Computed values

rSCAN gives wurtzite SiGe (+3.6% biaxial strain in the (0001) plane) an energy relative to the unstrained cell of 34.77 meV/atom and a mean in-plane stress, positive in tension of 6.716 GPa. HSE06 hybrid DFT predicts that NaH₂(BH₄) in Fdd2 has a theoretical band gap of 7.77 eV. a fit to the RPA's screening (on r²SCAN's bands) predicts that KAlTe₂ in I4/mcm has an inverse range of the screening of 1.15 Å⁻¹. r2SCAN meta-GGA gives NiAs-type molybdenum mononitride in P6₃/mmc a density of 9.09 g/cm³, a cohesive energy of 5.43 eV/atom and a states at Fermi level of 0.854 per eV per atom. When MoN (hexagonal) is measured, the density is 9.18 g/cm³ (theoretical density).